Simulation summary

Crystal  Space group  Functional  Result
RbLuGeSe3  P21/m  r²SCAN+rVV10  quadrupole coupling size (Lu) 79.5 MHz; highest NQR line (Lu) 16.1 MHz; field gradient Vzz (Ge) -7.98 ×10²¹ V/m²; field gradient's asymmetry (Ge) 0.34; quadrupole coupling size (Ge) 37.8 MHz; highest NQR line (Ge) 6.25 MHz
Zn6IrZr2  P-3m1  r²SCAN  quadrupole coupling size (Zn) 8.68 MHz; highest NQR line (Zn) 2.59 MHz
CsK2Mn3P4O14Cl  P2/c  r²SCAN+U  quadrupole coupling size (K) 2.49 MHz; highest NQR line (K) 1.35 MHz; field gradient Vzz (Cl) 6.79 ×10²¹ V/m²; field gradient's asymmetry (Cl) 0.21; quadrupole coupling size (Cl) 13.4 MHz; highest NQR line (Cl) 6.75 MHz
Ga5Zn4Mg2  Immm  r²SCAN  quadrupole coupling size (Zn) 5.71 MHz; highest NQR line (Zn) 1.60 MHz
C2H9AsN4O4S  P-1  r²SCAN+rVV10  quadrupole coupling size (S) 35.8 MHz; highest NQR line (S) 18.9 MHz
CuSr2O2F  R-3m  r²SCAN  quadrupole coupling size (Cu) 52.0 MHz; highest NQR line (Cu) 26.0 MHz; field gradient Vzz (O) 6.41 ×10²¹ V/m²; field gradient's asymmetry (O) 0.00; quadrupole coupling size (O) 3.97 MHz; highest NQR line (O) 1.19 MHz
GaRhSrBa  R3m  r²SCAN+rVV10  quadrupole coupling size (Sr) 15.7 MHz; highest NQR line (Sr) 2.61 MHz; field gradient Vzz (Rh) 5.27 ×10²¹ V/m²; field gradient's asymmetry (Rh) 0.00; field gradient Vzz (Ga) 9.60 ×10²¹ V/m²; field gradient's asymmetry (Ga) 0.00
Cs2Ti2O5 (cesium dititanate)  C2/m  r²SCAN  quadrupole coupling size (Ti) 10.7 MHz; highest NQR line (Ti) 2.24 MHz
Rh2LaAsP  P4/nmm  r²SCAN  quadrupole coupling size (As) 76.1 MHz; highest NQR line (As) 38.1 MHz; field gradient Vzz (P) -1.07 ×10²¹ V/m²; field gradient's asymmetry (P) 0.00
BaPtZnGe2  I-4m2  r²SCAN  quadrupole coupling size (Zn) 1.79 MHz; highest NQR line (Zn) 0.537 MHz; field gradient Vzz (Ge) 8.19 ×10²¹ V/m²; field gradient's asymmetry (Ge) 0.21; quadrupole coupling size (Ge) 38.8 MHz; highest NQR line (Ge) 6.45 MHz
NiCo2MnN  P4/mmm  r²SCAN  quadrupole coupling size (Co) 18.3 MHz; highest NQR line (Co) 3.85 MHz; field gradient Vzz (Ni) 1.97 ×10²¹ V/m²; field gradient's asymmetry (Ni) 0.00; quadrupole coupling size (Ni) 7.70 MHz; highest NQR line (Ni) 3.85 MHz
GaEu2I  P21/m  r²SCAN+rVV10  quadrupole coupling size (I) 61.1 MHz; highest NQR line (I) 18.1 MHz